* Y4P2S3 (space group P-43m): DFT (PBE) unit-cell volume 265.6 Å³, number of formula units Z 1
* MgZn7S4O4 (space group Cm): DFT (PBEsol) volume of the conventional unit cell 487.9 Å³, number of formula units Z 2, volume per atom 15.25 Å³
* MgZn2O3 (space group P63mc): PET-OMAD-S (machine-learned potential) unit-cell volume 142.1 Å³, number of atoms in the cell 12
* Al3NiPt4 (space group I4/mmm): DFT (PBEsol) cell volume (Z = 2) 220.5 Å³, volume per atom 13.78 Å³
* YSc4Ir5 (space group P4/mmm): DFT (r2SCAN) cell volume (10 atoms) 172.5 Å³
* Ruddlesden–Popper Ba3Sn2O7: MACE-MPA-0+D3(BJ) (machine-learned potential) cell volume V (24 atoms) 377.0 Å³, volume per atom 15.71 Å³
* NaScO2 (space group I41/amd): DFT (r2SCAN) unit cell volume (16 atoms) 180.2 Å³
* cobalt(IV) oxide (space group Pbcn): DFT (r2SCAN) unit cell volume 100.4 Å³, number of formula units Z 4
* Ga2AlAs3 (space group P3m1): optB88-vdW volume of the unit cell (12 atoms) 289.2 Å³
* In2AlAsTe3 (space group Pm): hybrid DFT (HSE06) conventional cell volume (7 atoms) 228.5 Å³
* B8 aluminium arsenide: DFT-LDA cell volume (4 atoms) 70.49 Å³
* MgHf5N6 (space group C2/m): DFT (r2SCAN) unit-cell volume (Z = 2) 273.1 Å³
* ScTi4Cu8Zn3 (space group Pm-3m): DFT (PBEsol) conventional cell volume (16 atoms) 216.3 Å³
* ordered ZnS0.6Se0.4 (space group R3m): PBEsol+D3 conventional cell volume (hexagonal axes, 30 atoms) 609.4 Å³
* FeNiSiP (space group P21/m): DFT (r2SCAN) unit cell volume 93.52 Å³, number of atoms in the cell 8, volume per atom 11.69 Å³
* Cu8Fe2O5(PO4)4 (space group C2): r2SCAN+U volume of the unit cell (70 atoms) 828.8 Å³